* tetragonal Tm4Si2O7S3 (space group I4_1/amd, #141): r²SCAN mean Bader basin volume (Tm) 12.9 Å³, mean Bader basin volume (Si) 2.7 Å³, mean Bader basin volume (O) 12.7 Å³, mean Bader basin volume (S) 25.5 Å³
* orthorhombic Sc5RuAl2 (space group Pbam, #55): r²SCAN mean Bader basin volume (Sc) 13.0 Å³, mean Bader basin volume (Ru) 34.2 Å³, mean Bader basin volume (Al) 30.7 Å³
* EuNb8O14 (space group Pbam): r²SCAN mean Bader basin volume (Eu) 18.0 Å³, mean Bader basin volume (Nb) 11.1 Å³, mean Bader basin volume (O) 12.5 Å³
* MnPt14Cu (space group P4/mmm): r²SCAN mean Bader basin volume (Mn) 9.3 Å³, mean Bader basin volume (Pt) 15.8 Å³, mean Bader basin volume (Cu) 9.9 Å³